yttrium vanadium tungsten oxide (Y₃₆VW₅O₇₂) in P1̄ / DFT (r2SCAN) / unit cell volume: 1532 Å³ / number of atoms in the cell: 114
D022 TiAl₃ / PET-OMat-S (machine-learned potential) / unit cell volume (8 atoms): 126.7 Å³ / volume per atom: 15.84 Å³
Sr₂Bi₂ICl in P2₁/m / rev-vdW-DF2 / volume of the conventional unit cell: 392.0 Å³ / number of atoms in the cell: 12
cesium potassium sulfide (CsKS) in P4₂/mmc / AM05 / unit cell volume (Z = 2): 239.5 Å³
garnet-type Li₃Pr₃W₂O₁₂ / DFT (r2SCAN) / volume of the conventional unit cell: 1982 Å³ / number of atoms in the cell: 160
Rb₂WBr₂I₄ in I4/mmm / DFT (r2SCAN) / cell volume V: 691.9 Å³ / number of atoms in the cell: 18
Zn₂STe in P3m1 / PET-MAD-S 1.6 (machine-learned potential) / unit cell volume (8 atoms): 191.5 Å³ / volume per atom: 23.94 Å³
bismuth yttrium indium oxide (Bi₄YIn₃O₁₂) in P1 / DFT-PBEsol / unit-cell volume (Z = 1): 285.0 Å³ / volume per atom: 14.25 Å³
Zr₆Pd₁₆In₇ intermetallic in Fm3̄m / DFT (r2SCAN) / unit cell volume: 2097 Å³ / number of atoms in the cell: 116 / volume per atom: 18.08 Å³
cubic K₂SiF₆ in Fm3̄m / PET-MAD-S 1.6 (machine-learned potential) / unit-cell volume: 520.6 Å³ / number of formula units Z: 4
SbBN₂ in R3 / PBE+D3(BJ) / volume of the unit cell (hexagonal axes): 554.4 Å³ / number of formula units Z: 9 / volume per atom: 15.40 Å³
gallium aluminum indium antimonide (GaAl₂In₂Sb₅) in Cm / DFT (r2SCAN) / cell volume V: 630.4 Å³ / number of formula units Z: 2